β-manganese dioxide
functional: HSE06 hybrid DFT
magnetic moment: 0.00 μB per formula unit

Ga4Se3S in Cm
functional: r2SCAN+rVV10
net moment: 0.00 μB per formula unit

hexagonal Sc2NbNi9 in #194
functional: r2SCAN meta-GGA
total spin moment per formula unit: 0.00 μB

trigonal W3VS3Se5 in #156
functional: r2SCAN+D3(BJ)
remark: another spin order may be lower
total spin moment: 0.98 μB/formula unit

monoclinic VAu4 in #12
functional: HSE12s
magnetic moment: 0.00 μB/formula unit

monoclinic SrHoNiH5 in #11
functional: r2SCAN meta-GGA
remark: 4f moments left out
total spin moment: 0.00 μB per formula unit

Heusler MnRu2Si in Fm-3m
functional: LAK
remark: not the ground state
total spin moment: 3.06 μB/formula unit

Y2Cr3FeCo2C2 in Fmmm
functional: HSE06 hybrid DFT
remark: not the ground state; doubtful: the cell isn't fully relaxed
total spin moment: 14.14 μB/formula unit

cubic IrIn2 in #225
functional: GGA-PBE
total magnetic moment: 0.00 μB per formula unit

orthorhombic Ba3Cd2In3 in #63
functional: r2SCAN+rVV10
remark: the magnetic order is undecided
net magnetic moment: 0.44 μB/formula unit

hexagonal PdPt3Pb4 in #194
functional: r2SCAN meta-GGA
total spin moment per formula unit: 0.00 μB

orthorhombic Hg2ZnTe2Cl2 in #24
functional: GGA-PBE
magnetic moment: 0.00 μB/formula unit

triclinic CrGe2F6 in #2
functional: HSE06+SOC
remark: another spin order may be lower
magnetic moment: 4.00 μB per formula unit

tetragonal Sc2TiGaN in #123
functional: r2SCAN meta-GGA
magnetic moment: 0.00 μB per formula unit

monoclinic Cu2(HF)2(HF2)F2 in #15
functional: r2SCAN+U
magnetic moment per formula unit: 1.00 μB

cubic CuPt3O4 in #223
functional: r2SCAN meta-GGA
remark: the magnetic order is undecided
magnetic moment per formula unit: 0.13 μB